| formula | space group | theory | result |
|---|---|---|---|
| Ga2CuPtY | P4/nmm | DFT-r2SCAN | distance to the convex hull 38 meV/atom; cohesive energy Ec 4.65 eV/atom; density of states at the Fermi energy 0.56 per eV per atom; bare Sommerfeld coefficient 6.60 mJ/(mol K²); volumetric mass density 9.11 g/cc; DFT+SOC formation energy -0.769 eV/atom |
| CuY6Se3S2 | C2/m | DFT-r2SCAN | distance to the convex hull 0.0 meV/atom; cohesive energy Ec 5.35 eV/atom; density of states at the Fermi energy 0.35 per eV per atom; bare Sommerfeld coefficient 9.8 mJ/(mol K²); volumetric mass density 5.39 g/cc |
| ordered Mg0.5Hg0.5Se | Pmn21 | r²SCAN+rVV10 | molar heat capacity at constant volume at 50 K 20.6 J/(mol K); molar heat capacity at constant volume at 100 K 34.0 J/(mol K); molar heat capacity at constant volume at 200 K 44.2 J/(mol K); molar heat capacity at constant volume at 298 K 47.2 J/(mol K); molar heat capacity at constant volume at 600 K 49.2 J/(mol K); molar heat capacity at constant volume at 1000 K 49.6 J/(mol K) |
| GaIrNiHf | F-43m | DFT-r2SCAN | distance to the convex hull 56 meV/atom; cohesive energy Ec 5.94 eV/atom; density of states at the Fermi energy 0.16 per eV per atom; bare Sommerfeld coefficient 1.48 mJ/(mol K²); volumetric mass density 13.93 g/cc; DFT+SOC formation energy -0.688 eV/atom |